- CoPd$_2$Ni [P4/mmm]: MACE-MPA-0 (machine-learned potential) volume of the unit cell (4 atoms) 53.54 Å³
- Cd$_7$ZnTe$_8$ [F-43m]: r2SCAN+rVV10 volume of the unit cell (64 atoms) 2159 Å³
- C$_{16}$H$_{12}$ClNO$_3$ [P-1]: r2SCAN+rVV10 volume of the unit cell (Z = 2) 648.8 Å³
- UAs2 [P4/nmm]: r2SCAN+D4 volume of the unit cell (6 atoms) 129.7 Å³
- Rb$_2$SiH$_5$F [I4mm]: LDA volume of the unit cell (Z = 2) 246.9 Å³
- Cu2CdSnTeS3 [Cm]: r2SCAN+D3(BJ) volume of the unit cell 365.3 Å³, number of atoms in the cell 16, volume per atom 22.83 Å³
- Pt$_2$NiGe [I4/mcm]: PBE volume of the unit cell 229.6 Å³, number of atoms in the cell 16
- Li$_2$Al$_2$SeS$_3$ [P1]: r²SCAN volume of the unit cell 164.2 Å³, number of formula units Z 1
- TiTaWCu [F-43m]: PBEsol volume of the unit cell (16 atoms) 244.6 Å³, volume per atom 15.29 Å³
- Tl2ZnF4 [I4/mmm]: r²SCAN volume of the unit cell (Z = 2) 234.0 Å³
- RbTlSe$_2$ [I4/mcm]: r2SCAN+rVV10 volume of the unit cell 487.7 Å³, number of formula units Z 4
- ZrTeHBr [R3m]: r2SCAN+D3(BJ) volume of the unit cell (hexagonal axes, 12 atoms) 253.0 Å³, volume per atom 21.08 Å³